First-principles data

Calculations on hexagonal CoCu [P-6m2] with LDA yield a magnetic moment of 1.55 μB per formula unit. Calculations on tetragonal Hf<sub>2</sub>MnCu [P4/mmm] with r2SCAN yield a net magnetic moment of 1.9 μB/formula unit. With PBE+U, we obtain for EuRu4Sb12 [Im-3] a net magnetic moment of 6.83 μB/formula unit. With r2SCAN, we obtain for tetragonal Fe<sub>3</sub>Ni<sub>4</sub>Sb<sub>4</sub> [I-42m] a total magnetic moment of 11.95 μB/formula unit. Calculations on orthorhombic LiGaO<sub>2</sub> [Pna2<sub>1</sub>] with r2SCAN yield a net moment of 0.00 μB/formula unit. With r2SCAN, we obtain for triclinic K<sub>2</sub>Na<sub>3</sub>(CN<sub>2</sub>)<sub>2</sub>(N<sub>3</sub>) [P1] a magnetic moment of 0.00 μB per formula unit. Calculations on trigonal CoU<sub>2</sub>O<sub>6</sub> [P321] with r²SCAN+U yield a net moment of 1.00 μB/formula unit. With r²SCAN+rVV10, we obtain for Zn4SiTe6 [C222] a total magnetic moment per formula unit of 0.00 μB. Calculations on LiNiCl3 [Fddd] with r²SCAN+U yield a total magnetic moment per formula unit of 2.0 μB. With r2SCAN, we obtain for Sc2NS [P63/mmc] a magnetic moment per formula unit of 0.00 μB. With PBEsol, we obtain for CsRb2CeCl6 [R3, #146] (remark: another spin order may be lower) a magnetic moment per formula unit of 1.0 μB. Calculations on orthorhombic Rb<sub>2</sub>Te<sub>3</sub> [Cmc2<sub>1</sub>] with r2SCAN yield a total spin moment of 0.00 μB/formula unit. Calculations on AgPb2BS4 [I-42m] with r²SCAN+rVV10 yield a total magnetic moment of 0.00 μB per formula unit. With HSE06, we obtain for MnFe2SiGe [Pmma] (remark: another spin order may be lower) a magnetic moment of 8.51 μB per formula unit. Calculations on ScThB2N2 [Amm2] with r2SCAN yield a net magnetic moment per formula unit of 0.00 μB. Calculations on L12 TiCo<sub>3</sub> [Pm-3m] with r2SCAN (remark: doubtful) yield a magnetic moment of 2.80 μB per formula unit.